Computed values

formula & symmetry & case & method & result \\
\hline
Ga$_{2}$TeS$_{4}$ & I4/m & at 300 K & r²SCAN+rVV10 & upper cut-off frequency enclosing 50% of the integrated spectral thermal conductivity κ(ω) for 100 nm grains 61 cm^-1; upper cut-off frequency enclosing 90% of the integrated spectral thermal conductivity κ(ω) for 100 nm grains 151 cm^-1 \\
Co$_{9}$Si (11-20) surface & R-3m & - & r²SCAN & specific surface energy 2.31 J/m² \\
TlGd(CO3)2 & C2/c & - & r²SCAN & valence-band separation E$_{v1}$ − E$_{v2}$ within the VBM spin channel 0.20 eV \\
Ba2Zn5O7 & Cmc21 & - & r²SCAN & hydrostatic piezoelectric coefficient d$_{h}$ 2.0 pC/N; algebraically smallest principal piezoelectric strain constant under a polar-axis field -1.8 pC/N; max. piezoelectric shear coefficient d$_{shear}$ 5.7 pC/N; maximum thickness-shear electromechanical coupling coefficient k² 1.0 % \\